{"compound": "Zr2RhGe2 (zirconium rhodium germanide)", "space_group": "P4/mbm, #127", "method": "r²SCAN", "convex hull distance ΔE_hull [meV/atom]": 47, "cohesive energy (E_coh) [eV/atom]": 5.82, "N(EF) [per eV per atom]": 0.50, "bare electronic specific heat coefficient γ [mJ/(mol K²)]": 5.95, "crystal density [g/cm³]": 8.16}
{"compound": "Zr-Au-Ga compound Zr2AuGa2", "space_group": "C2/m, #12", "method": "r²SCAN", "convex hull distance ΔE_hull [meV/atom]": 24, "cohesive energy (E_coh) [eV/atom]": 4.77, "N(EF) [per eV per atom]": 0.35, "bare electronic specific heat coefficient γ [mJ/(mol K²)]": 4.20, "crystal density [g/cm³]": 9.21, "formation enthalpy with spin-orbit coupling [eV/atom]": -0.693}
{"compound": "Ni13ZnGe8", "space_group": "P3121", "method": "r²SCAN", "convex hull distance ΔE_hull [meV/atom]": 11, "cohesive energy (E_coh) [eV/atom]": 4.48, "N(EF) [per eV per atom]": 0.46, "bare electronic specific heat coefficient γ [mJ/(mol K²)]": 23.8, "crystal density [g/cm³]": 8.84}
{"compound": "La4RuSe2S", "space_group": "P2/m", "method": "r2SCAN+rVV10", "convex hull distance ΔE_hull [meV/atom]": 37, "cohesive energy (E_coh) [eV/atom]": 5.78, "N(EF) [per eV per atom]": 0.71, "bare electronic specific heat coefficient γ [mJ/(mol K²)]": 13.36, "crystal density [g/cm³]": 6.41}
{"compound": "Zr2NbC3 (zirconium niobium carbide)", "space_group": "Pnma, #62", "method": "r²SCAN", "convex hull distance ΔE_hull [meV/atom]": 14, "cohesive energy (E_coh) [eV/atom]": 7.66, "N(EF) [per eV per atom]": 0.25, "bare electronic specific heat coefficient γ [mJ/(mol K²)]": 3.54, "crystal density [g/cm³]": 6.95}
{"compound": "S6Sb2V3", "space_group": "P63/mcm, #193", "method": "r²SCAN", "convex hull distance ΔE_hull [meV/atom]": 72, "cohesive energy (E_coh) [eV/atom]": 4.20, "N(EF) [per eV per atom]": 0.25, "bare electronic specific heat coefficient γ [mJ/(mol K²)]": 6.5, "crystal density [g/cm³]": 4.40, "formation enthalpy with spin-orbit coupling [eV/atom]": -0.851}
{"compound": "Mg-Cu-Al compound MgCu6Al8", "space_group": "R-3, #148", "method": "r²SCAN", "convex hull distance ΔE_hull [meV/atom]": 35, "cohesive energy (E_coh) [eV/atom]": 3.78, "N(EF) [per eV per atom]": 0.25, "bare electronic specific heat coefficient γ [mJ/(mol K²)]": 8.7, "crystal density [g/cm³]": 4.65}
{"compound": "NaCuCo2F8 (sodium copper cobalt fluoride)", "space_group": "Cmmm, #65", "method": "r2SCAN+U", "convex hull distance ΔE_hull [meV/atom]": 30, "N(EF) [per eV per atom]": 0.53, "bare electronic specific heat coefficient γ [mJ/(mol K²)]": 15.1, "crystal density [g/cm³]": 4.22}
{"compound": "Sc-Mg compound ScMg5", "space_group": "Cmmm, #65", "method": "r²SCAN", "convex hull distance ΔE_hull [meV/atom]": 8, "cohesive energy (E_coh) [eV/atom]": 2.11, "N(EF) [per eV per atom]": 0.53, "bare electronic specific heat coefficient γ [mJ/(mol K²)]": 7.50, "crystal density [g/cm³]": 2.02}
{"compound": "NiHfTe (nickel hafnium telluride)", "space_group": "Cmcm, #63", "method": "r2SCAN+rVV10", "convex hull distance ΔE_hull [meV/atom]": 108, "cohesive energy (E_coh) [eV/atom]": 5.33, "N(EF) [per eV per atom]": 0.51, "bare electronic specific heat coefficient γ [mJ/(mol K²)]": 3.60, "crystal density [g/cm³]": 9.57, "formation enthalpy with spin-orbit coupling [eV/atom]": -0.631}
{"compound": "Pd14CuGa", "space_group": "Amm2", "method": "r²SCAN", "convex hull distance ΔE_hull [meV/atom]": 31, "cohesive energy (E_coh) [eV/atom]": 4.13, "N(EF) [per eV per atom]": 1.09, "bare electronic specific heat coefficient γ [mJ/(mol K²)]": 41.3, "crystal density [g/cm³]": 11.46}
{"compound": "GeSc6Se5", "space_group": "C2/m, #12", "method": "r²SCAN", "convex hull distance ΔE_hull [meV/atom]": 0.0, "cohesive energy (E_coh) [eV/atom]": 5.11, "N(EF) [per eV per atom]": 0.51, "bare electronic specific heat coefficient γ [mJ/(mol K²)]": 14.3, "crystal density [g/cm³]": 4.96}
{"compound": "La-Cu-Ga compound La12Cu5Ga", "space_group": "Immm, #71", "method": "r²SCAN", "convex hull distance ΔE_hull [meV/atom]": 46, "cohesive energy (E_coh) [eV/atom]": 3.99, "N(EF) [per eV per atom]": 1.29, "bare electronic specific heat coefficient γ [mJ/(mol K²)]": 54.9, "crystal density [g/cm³]": 6.47}
{"compound": "CuMg3O4", "space_group": "Pm-3m", "method": "r²SCAN", "convex hull distance ΔE_hull [meV/atom]": 30, "cohesive energy (E_coh) [eV/atom]": 4.94, "N(EF) [per eV per atom]": 0.15, "bare electronic specific heat coefficient γ [mJ/(mol K²)]": 2.88, "crystal density [g/cm³]": 4.50}
{"compound": "Sr-Al compound SrAl2", "space_group": "P4/nmm, #129", "method": "r²SCAN", "convex hull distance ΔE_hull [meV/atom]": 17, "cohesive energy (E_coh) [eV/atom]": 3.28, "N(EF) [per eV per atom]": 0.19, "bare electronic specific heat coefficient γ [mJ/(mol K²)]": 1.32, "crystal density [g/cm³]": 2.98, "experimental value": "SrAl2 (orthorhombic, Imma): density = 3.12 g/cm³"}
{"compound": "Ir-Au-Zn compound IrAuZn2", "space_group": "P4/mmm, #123", "method": "r²SCAN", "convex hull distance ΔE_hull [meV/atom]": 3, "cohesive energy (E_coh) [eV/atom]": 3.62, "N(EF) [per eV per atom]": 0.20, "bare electronic specific heat coefficient γ [mJ/(mol K²)]": 1.92, "crystal density [g/cm³]": 14.92, "formation enthalpy with spin-orbit coupling [eV/atom]": -0.237}
{"compound": "Ca2Zn", "space_group": "I4/mcm", "method": "r²SCAN", "convex hull distance ΔE_hull [meV/atom]": 14, "cohesive energy (E_coh) [eV/atom]": 2.04, "N(EF) [per eV per atom]": 0.78, "bare electronic specific heat coefficient γ [mJ/(mol K²)]": 5.49, "crystal density [g/cm³]": 2.60}
{"compound": "Sc2Co5ZnB2 (scandium cobalt zinc boride)", "space_group": "P4/mbm, #127", "method": "r²SCAN", "convex hull distance ΔE_hull [meV/atom]": 1, "cohesive energy (E_coh) [eV/atom]": 4.94, "N(EF) [per eV per atom]": 0.31, "bare electronic specific heat coefficient γ [mJ/(mol K²)]": 7.3, "crystal density [g/cm³]": 7.04}
{"compound": "Ba-Zn-Al compound Ba2Zn2Al3", "space_group": "C2/m, #12", "method": "r²SCAN", "convex hull distance ΔE_hull [meV/atom]": 63, "cohesive energy (E_coh) [eV/atom]": 2.77, "N(EF) [per eV per atom]": 0.59, "bare electronic specific heat coefficient γ [mJ/(mol K²)]": 9.73, "crystal density [g/cm³]": 4.13}
{"compound": "LaNiGe3 (lanthanum nickel germanide)", "space_group": "Cmmm, #65", "method": "r²SCAN", "convex hull distance ΔE_hull [meV/atom]": 19, "cohesive energy (E_coh) [eV/atom]": 4.67, "N(EF) [per eV per atom]": 0.29, "bare electronic specific heat coefficient γ [mJ/(mol K²)]": 3.45, "crystal density [g/cm³]": 7.12}
{"compound": "CaRh6SiP3", "space_group": "P-6m2", "method": "r²SCAN", "convex hull distance ΔE_hull [meV/atom]": 1, "cohesive energy (E_coh) [eV/atom]": 5.47, "N(EF) [per eV per atom]": 0.45, "bare electronic specific heat coefficient γ [mJ/(mol K²)]": 11.7, "crystal density [g/cm³]": 8.31}
{"compound": "PSc4Se2Si", "space_group": "P2/m, #10", "method": "r²SCAN", "convex hull distance ΔE_hull [meV/atom]": 22, "cohesive energy (E_coh) [eV/atom]": 5.25, "N(EF) [per eV per atom]": 0.26, "bare electronic specific heat coefficient γ [mJ/(mol K²)]": 4.80, "crystal density [g/cm³]": 4.09}
{"compound": "Nb-V-Ru compound Nb2VRu3", "space_group": "P4/mmm, #123", "method": "r²SCAN", "convex hull distance ΔE_hull [meV/atom]": 57, "cohesive energy (E_coh) [eV/atom]": 6.33, "N(EF) [per eV per atom]": 0.96, "bare electronic specific heat coefficient γ [mJ/(mol K²)]": 13.62, "crystal density [g/cm³]": 9.99}
{"compound": "Ag-Zn-In compound Ag2Zn9In", "space_group": "R-3m, #166", "method": "r²SCAN", "convex hull distance ΔE_hull [meV/atom]": 55, "cohesive energy (E_coh) [eV/atom]": 1.76, "N(EF) [per eV per atom]": 0.30, "bare electronic specific heat coefficient γ [mJ/(mol K²)]": 8.4, "crystal density [g/cm³]": 8.05}